r2SCAN gives monoclinic Zr2P2O in No. 12 an E_f of -1.86 eV per atom.

HSE06 predicts that a germanium-site vacancy in eulytite-type Bi4Ge3O12 has a (3+/2+) charge transition level above the VBM of 1.14 eV, a (3+/2+) charge transition level below the CBM of 3.81 eV, a (2+/0) charge transition level above the VBM of 1.55 eV, a (2+/0) charge transition level below the CBM of 3.41 eV, a (0/-) charge transition level above the VBM of 1.73 eV and a (0/-) charge transition level below the CBM of 3.22 eV.

r2SCAN gives tetragonal TiRhPdSn in No. 119 a C_abs/V of a small sphere in water (400–700 nm) of 10 μm²/μm³ and a C_abs/V of a small sphere in water (700–1350 nm) of 4.4 μm²/μm³.

r2SCAN+U predicts that CrZrO4 in P2/c (at 600 K) has a wavenumber below which modes carry 50% of the heat in a polycrystal with 100 nm grains of 122 cm-1 and a wavenumber below which modes carry 90% of the heat in a polycrystal with 100 nm grains of 405 cm-1.

r2SCAN+D3(BJ)-ATM predicts that rhombohedral MgZnAl4O8 in No. 160 has an atomic volume of 9.3 Å³ per atom.

r2SCAN predicts that tetragonal Sr2CoAuN in No. 123 has a Co 3d PDOS per atom integrated over occupied states of 7.7, a centroid of the occupied Co 3d PDOS (E_F = 0) of -2.30 eV, an Au 5d PDOS per atom integrated over occupied states of 9.9, a centroid of the occupied Au 5d PDOS (E_F = 0) of -4.79 eV, a N 2p PDOS per atom integrated over occupied states of 4.5 and a centroid of the occupied N 2p PDOS (E_F = 0) of -4.12 eV.

r2SCAN with HSE06 band edges predicts that a calcium-site vacancy in tetragonal ordered Sr0.5Ca0.5O in No. 141 has a (-/2-) charge transition level above the VBM of 1.31 eV and a (-/2-) charge transition level below the CBM of 3.70 eV.

r2SCAN gives VMo2NiP4 in P-3m1 a V 3d PDOS per atom integrated over occupied states of 4.1, a centroid of the occupied V 3d PDOS (E_F = 0) of -2.22 eV, a Mo 4d PDOS per atom integrated over occupied states of 5.4, a centroid of the occupied Mo 4d PDOS (E_F = 0) of -3.41 eV, a Ni 3d PDOS per atom integrated over occupied states of 8.8 and a centroid of the occupied Ni 3d PDOS (E_F = 0) of -3.04 eV.

PBEsol gives tetragonal ordered Sn0.5Ge0.5O2 in No. 119 a lowest q = 0 optical phonon frequency ν_opt (minus sign if imaginary) of 142.5 cm-1, a mean κ_lat (T = 300 K) of 10.92 W/m-K, a lattice thermal conductivity κ_⊥ (normal to c) at 300 K of 11.49 W/m-K, a lattice thermal conductivity parallel to c (300 K) of 9.795 W/m-K and a directionally averaged lattice thermal conductivity at 300 K without isotope scattering of 11.07 W/m-K.

r2SCAN gives Pa2N3F in P42/mcm an E_f of -2.48 eV per atom.

r2SCAN predicts that monoclinic K2Bi(CO3)(PO4) in No. 11 has an absolute value of eQV_zz/h at the bismuth nucleus of 253 MHz, a highest Bi NQR frequency of 41.1 MHz, an electric field gradient V_zz at C of 3.89 ×10²¹ V/m², an EFG asymmetry (C) of 0.50, an electric field gradient V_zz at P of -2.21 ×10²¹ V/m² and an EFG asymmetry (P) of 0.59.

HSE06 gives a fluorine-for-oxygen substitution complexed with an aluminum-for-silicon substitution in sinoite (Si2N2O) (remark: shallow levels aren't counted) a highest stable charge state of 0 e and a q_min (most negative stable charge) of -2 e.

rev-vdW-DF2 predicts that a neutral tin-site vacancy in tetragonal Pt5SnP in No. 123 (28-atom cell) has an electronic density of states near the Fermi level (within about 0.4 eV) of 0.290 states/eV per atom.

r2SCAN gives Li2USnSe4 in P2/m a hole effective mass perpendicular to the ab plane of 0.44 m_e, a m*_h,b of 0.80 m_e and an a-axis hole mass m_h,a of 2.7 m_e.

PBEsol predicts that GaSb in Cmc21 has an atomic volume of 28.5 Å³ per atom.

r2SCAN gives the (110) surface of NbIr3 in Pm-3m (ending in 2 Ir over NbIr and, on the other side, ending in NbIr over 2 Ir) a mean specific surface energy of 3.30 J/m² and an isotropic part of the mean tensile surface stress of 2.2 N/m.